Calculations on SnCdSbP (I2$_1$2$_1$2$_1$) (600 K) with r2SCAN+rVV10 yield an ω at 50% κ$_{ph}$ accumulation of 25 1/cm and an ω at 90% κ$_{ph}$ accumulation of 77 1/cm.
Calculations on Cd4STe3 (I-42m) with HSEsol+SOC yield a calculated E$_g$ of 1.26 eV.